Computed values

crystal & space group & case & theory & K0 [GPa] \\
\hline
Li3PrBi2 & P-3m1 & - & DFT (r2SCAN) & 40 \\
intermetallic RuPt6Ni & P4/mmm, tetragonal & on the lattice of RuIr6Ni & DFT (PBEsol) & 371 \\
zirconium tantalum carbide (ZrTaC) & Pmmn, orthorhombic & - & DFT (r2SCAN) & 175 \\
intermetallic VPdAu & I4mm, tetragonal & - & DFT (r2SCAN) & 155 \\
intermetallic TiV5Sn2 & P-4m2, tetragonal & - & DFT (r2SCAN) & 117 \\
C28H32N6 & P-1 & - & r²SCAN+rVV10 & 11 \\
intermetallic Sc4CuAl3 & P4/mmm, tetragonal & - & DFT (r2SCAN) & 84 \\
Rb2BaCu & P-3m1 & - & DFT (r2SCAN) & 7 \\